Within DFT (r2SCAN), ScBO3 (P21/c) is found to have a net moment per formula unit of 0.00 μB.
skutterudite Fe$_4$CeP$_{12}$ was studied in HSE06+D3, where its net moment per formula unit equals 0.06 μB.
ErRh3C (Pm-3m) was studied in DFT (PBEsol) (remark: other calculations of this phase find no net moment), where its net moment per formula unit equals 2.86 μB.
Ni$_8$Nd$_2$B$_2$H (Cmm2) was studied in DFT (r2SCAN) (remark: 4f moments left out), where its net moment per formula unit equals 0.00 μB.